First-principles data

[MACE-MPA-0 (machine-learned potential)] ilmenite NaNbO3: unit cell volume (hexagonal axes) = 405.7 Å³, number of formula units Z = 6, volume per atom = 13.52 Å³